r2SCAN predicts that Nb3In6Si (P4bm) (remark: the magnetic order is undecided) has a net spin moment of 0.0 μ_B/atom.

r2SCAN predicts that Ru2MoSi (#123) has an average Bader volume of Ru of 15.4 Å^3, an average Bader volume of Mo of 13.8 Å^3 and an average Bader volume of Si of 9.1 Å^3.

r2SCAN gives YNbPt2Sn2 (#31) a B/G of 2.13, a longitudinal wave velocity of 4.57 km s⁻¹, a transverse acoustic velocity of 2.45 km s⁻¹, a v_m of 2.74 km s⁻¹, a Debye temperature (Θ_D) of 291 K and a minimum phonon thermal conductivity of 0.67 W/m-K.

r2SCAN gives Zr3VRu4 (#123) a V_zz(V) of -4.81 ×10²¹ V/m², a η of the EFG at V of 0.08, a magnitude of C_Q(V) of 6.05 MHz and a highest nuclear quadrupole resonance frequency of vanadium of 1.30 MHz.

r2SCAN gives YCo2Al (#51) a V_zz(Y) of 4.25 ×10²¹ V/m², a η of the EFG at Y of 0.20, a V_zz(Al) of 1.51 ×10²¹ V/m², a η of the EFG at Al of 0.20, a magnitude of C_Q(Al) of 5.34 MHz and a highest nuclear quadrupole resonance frequency of aluminum of 1.59 MHz.

r2SCAN predicts that ordered Cs0.5Rb0.5BiO2 (#5) has a V_zz(Cs) of -9.78 ×10²¹ V/m², a η of the EFG at Cs of 0.97, a magnitude of C_Q(Cs) of 0.811 MHz, a highest nuclear quadrupole resonance frequency of cesium of 0.156 MHz, a V_zz(Rb) of -5.46 ×10²¹ V/m² and a η of the EFG at Rb of 0.61.

HSE06 gives NiGaCrO4 (P4122) a calculated minimum direct band gap of 4.54 eV.

r2SCAN gives Pd3PtZn (#15) an average Bader volume of Pd of 15.1 Å^3, an average Bader volume of Pt of 17.4 Å^3 and an average Bader volume of Zn of 10.8 Å^3.

r2SCAN gives dilithium cyanamide (Li2CN2) (#139) a formation energy from the elements of -0.8 eV atom⁻¹.

HSEsol gives Pt4PdNi5 (#123) a net spin moment of 0.7 μ_B/atom.

r2SCAN+rVV10 gives MnNbTe5 (#11) a calculated energy band gap of an isolated layer of 0.00 eV.

r2SCAN+U gives MnScThO5 (Pc) a volume per atom of 12 A^3/atom.